We ran r2SCAN meta-GGA on CsZnSb (space group #129) and found that its volume of the conventional unit cell is 201.9 Å³ and its number of atoms in the cell is 6.
When Ti2FeCo9 (space group P4/mmm) is calculated with EAM (force field), the volume of the conventional unit cell is 145.9 Å³ and the number of formula units Z is 1.
When Rh2Pt3Cu (space group #123) is calculated with r2SCAN meta-GGA, the volume of the conventional unit cell is 85.26 Å³, the number of atoms in the cell is 6 and the volume per atom is 14.21 Å³.
When Ta7Li6 (space group #166) is calculated with DFT (PBEsol), the volume of the conventional unit cell (hexagonal axes, Z = 3) is 607.7 Å³.
We ran HSE06+D3 on GeSi9 (space group #160) and found that its volume of the conventional unit cell (hexagonal axes) is 593.7 Å³, its number of formula units Z is 3 and its volume per atom is 19.79 Å³.
We ran r²SCAN+rVV10 on ZnIn2S4 (space group I-42m) and found that its volume of the conventional unit cell is 324.7 Å³ and its number of formula units Z is 2.
We ran DFT (PBEsol) on MoCrC2 (space group #194) and found that its volume of the conventional unit cell (8 atoms) is 73.59 Å³.
We ran PET-OMat-S (machine-learned potential) on Ag4SiGeSe6 (space group #8) and found that its volume of the conventional unit cell is 626.5 Å³ and its number of formula units Z is 2.
We ran MACE-MPA-0 (machine-learned potential) on TaNbCo3Cu (space group #160) and found that its volume of the conventional unit cell (hexagonal axes) is 232.1 Å³, its number of atoms in the cell is 18 and its volume per atom is 12.89 Å³.
We ran r2SCAN meta-GGA on Zn3(PO4)2 (space group Cmce) and found that its volume of the conventional unit cell is 582.9 Å³ and its number of atoms in the cell is 52.
When TlBiS2 (space group #166) is calculated with DFT (PBEsol), the volume of the conventional unit cell (hexagonal axes) is 313.4 Å³ and the number of atoms in the cell is 12.
We ran GFN1-xTB (tight binding) on Ga2PAs (space group P3m1) and found that its volume of the conventional unit cell is 92.73 Å³ and its number of formula units Z is 1.